Formula & Space group & Functional & Remark & Result \\
\hline
cubic barium yttrium tantalate & - & PBEsol & - & volume of the unit cell 597.1 Å³; number of atoms in the cell 40 \\
ordered PdPt₃Ge₀.₅Si₃.₅ & No. 6 & PET-OMat-S (machine-learned potential) & - & volume of the unit cell (16 atoms) 247.3 Å³ \\
BaCaGe₂ & No. 62 & r2SCAN & - & volume of the unit cell 467.0 Å³; number of formula units Z 4; volume per atom 29.19 Å³ \\
LiScNiSn & No. 216 & MACE-MPA-0+D3(BJ) (machine-learned potential) & - & volume of the unit cell (16 atoms) 240.4 Å³ \\
rock-salt yttrium mononitride & No. 225 & PBEsol & - & volume of the unit cell (8 atoms) 114.4 Å³ \\
BaSn₂Te₃ & No. 15 & r2SCAN & - & volume of the unit cell 900.8 Å³; number of formula units Z 4 \\
Ga3AlSeTe5 & Cm & PET-OMAD-S (machine-learned potential) & - & volume of the unit cell 594.1 Å³; number of formula units Z 2 \\
Zr2AlO & P63/mmc & MACE-MPA-0 (machine-learned potential) & doubtful: it relaxed to a cell whose proportions differ from the given one's by over 8% & volume of the unit cell 131.9 Å³; number of atoms in the cell 8 \\
CoPd₇Ga₄ & No. 6 & LDA & - & volume of the unit cell 162.4 Å³; number of formula units Z 1 \\
La₂PtRhP₂ & No. 187 & PBEsol & - & volume of the unit cell (Z = 1) 121.6 Å³; volume per atom 20.27 Å³ \\
In₃Ga₂AlP₆ & No. 25 & r2SCAN & - & volume of the unit cell (Z = 1) 275.1 Å³ \\
Cd₂SSe & No. 8 & PBE & - & volume of the unit cell 664.5 Å³; number of formula units Z 6 \\
Cd₇S₅Se₂ & No. 119 & PBE+D3 & - & volume of the unit cell (28 atoms) 741.3 Å³ \\
YScAlN₃ & No. 47 & PET-OMat-S (machine-learned potential) & - & volume of the unit cell 141.3 Å³; number of formula units Z 2 \\
C₁₂H₁₁BrO₂ & No. 4 & r2SCAN+rVV10 & - & volume of the unit cell 524.7 Å³; number of atoms in the cell 52; volume per atom 10.09 Å³ \\
Rb₄Ni₆AuSn₂ & No. 166 & PBE & - & volume of the unit cell (hexagonal axes, Z = 3) 991.4 Å³ \\